We ran r²SCAN on Cu2Si3Y3 in Cmcm and found that its unit-cell volume is 627.5 Å³ and its number of formula units Z is 4. When Pd6SbSi in P4/mmm is calculated with MACE-MPA-0 (machine-learned potential), the unit cell volume (Z = 1) is 125.6 Å³. We ran PET-OMat-S+D3(BJ) (machine-learned potential) on Cd2ZnSe3 in Cc and found that its conventional cell volume is 636.1 Å³ and its number of formula units Z is 4. When ZrSiS (zirconium silicon sulfide) in P4/nmm is calculated with r²SCAN, the cell volume (Z = 2) is 102.5 Å³. When O21Ru6Sr7 in R3 is calculated with r²SCAN, the conventional cell volume (hexagonal axes) is 1269 Å³ and the number of formula units Z is 3. When CoGeIrTi in I-4m2 is calculated with r²SCAN, the unit-cell volume is 106.3 Å³ and the number of atoms in the cell is 8. When CeLuK2F8 in P4/mmm is calculated with SevenNet-0 (machine-learned potential), the unit cell volume is 384.9 Å³ and the number of atoms in the cell is 24. We ran r2SCAN+rVV10 on As6Cs2Te in Cm and found that its unit cell volume is 760.7 Å³ and its number of atoms in the cell is 18. When Hf3TiO8 in Immm is calculated with r²SCAN, the volume of the unit cell is 288.4 Å³ and the number of formula units Z is 2. We ran r²SCAN on MoRu3 in P-6m2 and found that its conventional cell volume is 56.08 Å³ and its number of formula units Z is 1. When rocksalt calcium monoselenide in Fm-3m is calculated with PET-OMat-S (machine-learned potential), the cell volume V is 212.6 Å³ and the number of atoms in the cell is 8. We ran rigid-ion Morse (force field) on Ba3O7Sr4 in Immm and found that its conventional cell volume (28 atoms) is 522.1 Å³. When B12Ga3IK3S12Sm in P6_322 is calculated with r²SCAN, the unit cell volume is 1350 Å³ and the number of formula units Z is 2. We ran GGA-PBEsol on In3Na2O6Ti in C2/m and found that its unit cell volume is 731.5 Å³ and its number of formula units Z is 4. When NiRu in P4/mmm is calculated with GGA-PBEsol, the cell volume V (2 atoms) is 23.81 Å³ and the volume per atom is 11.90 Å³. When Na5LiB2P4 in P-1 is calculated with r2SCAN+rVV10, the conventional cell volume is 505.0 Å³ and the number of atoms in the cell is 24.